| Compound | Symmetry | Functional | Result |
|---|---|---|---|
| TiZrHf₄N₂ | C2/m | r2SCAN | unit cell volume 270.2 Å³; number of atoms in the cell 16 |
| Mg₂Sr₂BaAs₄ | C2/m | PBEsol | volume of the unit cell (Z = 2) 485.3 Å³ |